DFT results

Compound	Space group	System	Theory	Remark	Result
amorphous Si4O5N2	-	Fe on Si's site, mean over sites, Fermi level at the valence band's top, against bcc Fe and Si	r2SCAN	the same calculation in HSE06 failed its lab check in oxides; a learned potential made the glass	E_f (q = +1) 5.50 eV; E_f (q = 0) 5.24 eV; E_f (q = -1) 6.09 eV; E_f (q = -2) 10.03 eV
Na2AuSb	#63	holes in the valence band	r²SCAN + SOC	The undoped crystal's own electrons and holes change the coefficient by 10 μV/K or more up to 10¹⁹ per cm³ at 600 K and up to 10¹⁹ at 900 K, and the second set's often at heavier doping and lower temperature too. Those values, of which some even have their sign reversed, hang on the gap, and on giving electrons and holes the same relaxation time. r2SCAN usually makes a gap too narrow. HSE06 gives these bands a gap of 0.53 eV	maximum power factor divided by relaxation time at 300 K 21 ×10¹⁰ W/(m K² s); maximum power factor divided by relaxation time at 600 K 39 ×10¹⁰ W/(m K² s); maximum power factor divided by relaxation time at 900 K 60 ×10¹⁰ W/(m K² s)
D022 TaPd3	#139	-	the RPA on the bulk modulus (on r²SCAN's orbitals)	-	random phase approximation (RPA) bulk modulus B 238 GPa
CsSbTe2	R3m	-	PBEsol	doubtful	directionally averaged hole effective mass (harmonic mean) 1.367 m_e
Dy3Au3Sb4	#220	600 K	r2SCAN	-	cubic anharmonic force as a percentage of the harmonic force at classical thermal displacements 28; four-phonon share of heat-carrying phonon scattering in per cent 10; 100 × κC/(κP + κC) 19
CsRbFeCl4	P-1	-	r²SCAN+U+rVV10	-	atomic volume 31 Å3/atom
ordered VSe1.5S0.5	#187	-	r²SCAN+rVV10	-	ρ × λ (worst axis) 946 ×10⁻¹⁶ Ω m²; current spin polarisation P 35 %
NiZnSb	#216	-	r2SCAN	-	B0 112 GPa
Bi4In2S9	#165	-	HSE06 + SOC	-	intrinsic a-axis thermopower at 600 K -405 uV/K; intrinsic a-axis thermopower at 900 K -269 uV/K
La2FePdGe4	#38	FM spin arrangement	LDA (VWN)	-	magnetic moment per atom 0.2 Bohr magnetons per atom
Sc2FeVO6	#146	-0.8% biaxial strain parallel to (0001)	PET-OMat-S (machine-learned potential)	-	E_strain -6.174 meV atom⁻¹; average in-plane stress (tensile positive) -2.601 GPa
CdAmTiSbO7	#74	-	r2SCAN	-	Vzz(Cd) -16.1 ×10²¹ V/m²; cadmium electric field gradient (EFG) asymmetry parameter 0.29; Vzz(Ti) 2.15 ×10²¹ V/m²; titanium electric field gradient (EFG) asymmetry parameter 0.71; unsigned quadrupole coupling constant (QCC) of Ti 12.8 MHz; highest zero-field quadrupole resonance frequency of the Ti nuclei 2.60 MHz